Computed values

[r²SCAN] HfTi2Au6 in C2/m: calculated E_g^SOC = 0.00 eV
[HSE] cubic ScFe₄Au in F-43m, cubic: magnetic moment per atom = 1.74 μ_B/atom
[HSE] amorphous Si₂N₂O, O on the N site, mean over sites (remark: this method missed its lab check in oxides; a learned potential made the glass): unrelaxed charge transition level from E_VBM, 0 → +1 in the 0 geometry = 0.31 eV, vertical charge transition level below the CBM, charge 0 to +1 = 4.28 eV, unrelaxed charge transition level from E_VBM, 0 → -1 in the 0 geometry = 4.24 eV, vertical charge transition level below the CBM, charge 0 to -1 = 0.35 eV
[HSE06+SOC] monoclinic Ag₂HgSiSe₃S in Cm, monoclinic, electron carriers: Seebeck coefficient at 300 K and a carrier concentration of 1e+18 cm⁻³ = -285 μV K⁻¹, Seebeck coefficient at 300 K and a carrier concentration of 1e+19 cm⁻³ = -115 μV K⁻¹, Seebeck coefficient at 300 K and a carrier concentration of 1e+20 cm⁻³ = -33 μV K⁻¹
[r²SCAN] Y4Mg3Ru2 in P2/m: Y 4d contribution to N(E_F) in states per eV per Y atom = 0.84, Ru 4d contribution to N(E_F) in states per eV per Ru atom = 0.56
[r2SCAN+rVV10 with HSE06 band edges] La₂SiO₅(100) with a V₃Sb(110) overlayer (remark: this method failed a lab check: a barrier's change between two metals on one substrate): Schottky barrier height for electrons = 1.43 eV, Schottky barrier height for holes = 4.81 eV
[r2SCAN+rVV10] niobium trisulfide-I, at 300 K: ω at 50% κ_ph accumulation (100 nm grains) = 89 cm^-1, ω at 90% κ_ph accumulation (100 nm grains) = 155 cm^-1
[GGA-PBEsol] tetragonal LaZr₂Ni in P4/mmm, tetragonal: θ_D from elastic constants = 240.4 K
[r2SCAN+rVV10] triclinic C₁₆H₁₂Br₂F₂S₂ in P-1, triclinic: energy above the hull (EAH) = 193 meV atom⁻¹, cohesive energy of the solid = 4.89 eV/atom, volumetric mass density = 2.06 g/cm³
[r2SCAN+U] triclinic CuCoF₆ in P-1, triclinic: elastic stiffness C11 = 81.3 GPa, elastic stiffness C12 = -12.1 GPa, elastic stiffness C13 = 35.7 GPa, elastic stiffness C22 = 81.3 GPa, elastic stiffness C23 = 39.2 GPa, elastic stiffness C33 = 132 GPa
[r2SCAN+rVV10] monoclinic C₂H₆N₃O₄PS in Cc, monoclinic: ⟨V_Bader⟩(C) = 9.1 Å³, ⟨V_Bader⟩(H) = 2.4 Å³, ⟨V_Bader⟩(P) = 2.9 Å³, ⟨V_Bader⟩(O) = 17.0 Å³, ⟨V_Bader⟩(N) = 15.2 Å³, ⟨V_Bader⟩(S) = 25.0 Å³
[r²SCAN] orthorhombic Fe₂NiIr in Pmmm, orthorhombic: absorptive part of the interband relative permittivity at 3 eV = 21, absorptive part of the interband relative permittivity at 5 eV = 5.9
[r2SCAN+rVV10] HfIr₃(111) on SrSb₂O₆(11-20) (remark: this method failed a lab check: work of separation): ideal work of separation = 2.88 J m-2
[r²SCAN] monoclinic CePm₂ErN₄ in P2/m, monoclinic: volume = 15.7 Å3/atom
[r2SCAN+D3(BJ)] trigonal InGa₇Te₂Se₆ in P3m1, trigonal, at 4 GPa: a-axis length = 3.774 Å, c-axis length = 31.20 Å, volumetric mass density = 5.746 g/cm³, average distance from each atom to its closest neighbor = 2.459 Å, min. Te–1NN distance = 2.571 Å, maximum distance from Te to its first-shell neighbors = 2.728 Å
[r2SCAN+rVV10] orthorhombic Ca₂MnSb₂ in Cmc2₁, orthorhombic: Mn-projected spin moment magnitude from a calculation with spin-orbit coupling = 4.18 μB